DFT results

r²SCAN+rVV10 gives La7CoBr12 (space group No. 148) an electron DOS effective mass of 5.3 m_0, a conduction band effective density of states Nc at 300 K of 3.1e+20 cm^-3, an energy offset of the next same-spin conduction band of 0.00 eV, a hole eff. mass of 1.8 m_0, a density of states effective mass of holes of 1.9 m_0 and a valence-band effective DOS at 300 K of 6.6e+19 cm^-3.
r²SCAN+rVV10 gives Ba3Sr2Sb3 (space group No. 193) an electron DOS effective mass of 0.41 m_0, a conduction band effective density of states Nc at 300 K of 6.6e+18 cm^-3, an energy offset of the next same-spin conduction band of 0.00 eV, a hole eff. mass of 1.9 m_0 and a density of states effective mass of holes of 2.7 m_0.
r²SCAN+U predicts that K3Cr(OH)6 (space group No. 167) has an electron DOS effective mass of 0.58 m_0, a conduction band effective density of states Nc at 300 K of 1.1e+19 cm^-3, an energy offset of the next same-spin conduction band of 0.68 eV, a hole eff. mass of 39 m_0, a density of states effective mass of holes of 26 m_0 and a valence-band effective DOS at 300 K of 3.4e+21 cm^-3.
r²SCAN+rVV10 gives Fr2Pt3S4 (space group Fmmm) an electron DOS effective mass of 4.2 m_0, a conduction band effective density of states Nc at 300 K of 2.2e+20 cm^-3, an energy of the next conduction band above the lowest one of 0.16 eV, a hole eff. mass of 1.8 m_0, a density of states effective mass of holes of 1.6 m_0 and a valence-band effective DOS at 300 K of 5.3e+19 cm^-3.
r²SCAN+rVV10 predicts that PdC6N2H18Cl2 (space group No. 12) has an electron DOS effective mass of 2.1 m_0, a conduction band effective density of states Nc at 300 K of 7.9e+19 cm^-3, an energy of the next conduction band above the lowest one of 2.68 eV, a hole eff. mass of 19 m_0, a density of states effective mass of holes of 17 m_0 and a valence-band effective DOS at 300 K of 1.8e+21 cm^-3.
DFT (r2SCAN) gives KCd2IO6 (space group No. 146) an electron DOS effective mass of 0.34 m_0, a conduction band effective density of states Nc at 300 K of 4.9e+18 cm^-3, an energy of the next conduction band above the lowest one of 3.50 eV, a hole eff. mass of 15 m_0, a density of states effective mass of holes of 25 m_0 and a valence-band effective DOS at 300 K of 3.1e+21 cm^-3.
DFT (r2SCAN) gives SrV2O6 (space group No. 12) an electron DOS effective mass of 5.8 m_0, a conduction band effective density of states Nc at 300 K of 3.5e+20 cm^-3, an energy of the next conduction band above the lowest one of 0.12 eV, a hole eff. mass of 2.1 m_0, a density of states effective mass of holes of 4.0 m_0 and a valence-band effective DOS at 300 K of 2e+20 cm^-3.
r²SCAN+U predicts that CeFe(PO4)2 (space group No. 147) has an electron DOS effective mass of 14 m_0, a conduction band effective density of states Nc at 300 K of 1.2e+21 cm^-3, an energy offset of the next same-spin conduction band of 0.00 eV, a density of states effective mass of holes of 37 m_0, a valence-band effective DOS at 300 K of 5.6e+21 cm^-3 and a spacing between the uppermost valence band and the next one of like spin of 1.68 eV.